Computed values

According to r²SCAN, orthorhombic Sn₄Rh₂Sr (Pnma) has an atomic volume of 21.8 Å3/atom.